First-principles data

## hexagonal CrRu$_3$ (space group P6$_3$/mmc, No. 194)
r2SCAN meta-GGA results
unit cell volume (Z = 2): 107.3 Å³